DFT results

compound, symmetry, functional, remark, magnetic moment [μB/formula unit]
tetragonal GdMnSi, "P4/nmm, #129", r²SCAN, the magnetic order is undecided, 7.9
NiCl2, Pnnm, r2SCAN+U+rVV10, -, 0.00
cubic Be3P2, "Pn-3m, #224", r2SCAN+rVV10, -, 0.00
orthorhombic Hf6CrMn3Ga2N2, "Ima2, #46", r²SCAN, -, 0.00
cubic Sc6Cr16Au7, "Fm-3m, #225", PBE, -, 0.03
orthorhombic CdTa2O6, "Pnma, #62", r²SCAN, -, 0.00
orthorhombic ThIn, "Cmcm, #63", r²SCAN, the magnetic order is undecided, 0.33
Li11Co6O18, P1, r2SCAN+U, the magnetic order is undecided, 3.00
hexagonal LiAgGa, "P63/mmc, #194", r²SCAN, -, 0.00
NaAsF4, C2, PBEsol, -, 0.00
monoclinic MnTeO4, "P2/c, #13", r2SCAN+U, -, 0.00
hexagonal Er2Al3C4, "P63/mmc, #194", r²SCAN, 4f moments left out; the magnetic order is undecided, 0.00
ZrV2N3, P4/mmm, r2SCAN+rVV10, another spin order may be lower, 3.44
eta′-Cu6Sn5, -, r²SCAN, -, 0.00
PtSi64, R-3m, r2SCANh, -, 0.00